Calculated properties

crystal & symmetry & method & result \\
\hline
Sc4La & I4/m & vdW-DF-C09 & cell volume V 254.9 Å³; number of atoms in the cell 10; volume per atom 25.49 Å³ \\
YScIr6B & F-43m & PBEsol & conventional cell volume (36 atoms) 524.3 Å³; volume per atom 14.56 Å³ \\
BiBrLi$_{2}$Se$_{2}$ & No. 164 & r2SCAN & unit cell volume 140.2 Å³; number of atoms in the cell 6 \\
Bi$_{2}$S$_{6}$Sr & No. 162 & r2SCAN & unit cell volume (9 atoms) 253.5 Å³ \\
Ba$_{3}$CaGeN$_{4}$ & No. 14 & r2SCAN & unit-cell volume (36 atoms) 699.8 Å³; volume per atom 19.44 Å³ \\
Au7Cu & I4/mmm & EAM (force field) & cell volume (16 atoms) 261.6 Å³ \\
CaPbRu2O6 & I-42m & PBEsol & unit-cell volume (20 atoms) 233.2 Å³; volume per atom 11.66 Å³ \\
wurtzite GaP & P63mc & BEEF-vdW & volume of the conventional unit cell 84.00 Å³; number of formula units Z 2 \\
BaLi$_{4}$Sb$_{2}$ & No. 166 & r2SCAN & cell volume (hexagonal axes, 21 atoms) 521.3 Å³; volume per atom 24.82 Å³ \\
Cu2HgSnS2Te2 & Fmm2 & r2SCAN & cell volume V (Z = 4) 820.1 Å³ \\
LiO$_{2}$Sc & No. 166 & B3LYP & volume of the unit cell (hexagonal axes) 151.6 Å³; number of atoms in the cell 12 \\
fcc Ti & - & PBE & conventional cell volume (4 atoms) 69.28 Å³; volume per atom 17.32 Å³ \\
Cd$_{3}$SSe$_{4}$Sn$_{2}$ & No. 160 & PET-OMat-S (machine-learned potential) & volume of the conventional unit cell (hexagonal axes, Z = 3) 745.2 Å³ \\
α-AuTi & - & PET-OMat-S (machine-learned potential) & volume of the unit cell (4 atoms) 68.51 Å³; volume per atom 17.13 Å³ \\
tetragonal GeO$_{2}$ & - & PBEsol & cell volume V (6 atoms) 56.37 Å³; volume per atom 9.394 Å³ \\
LaFe12O19 & P63/mmc & r2SCAN+U & unit cell volume (Z = 2) 690.6 Å³ \\